Simulation summary

face-centered cubic molybdenum / r2SCAN / unit-cell volume 63.67 Å³ / number of atoms in the cell 4
elpasolite cesium sodium lanthanum bromide [Fm$\bar{3}$m, No. 225] / PBEsol+D3(BJ) / unit cell volume (Z = 4) 1424 Å³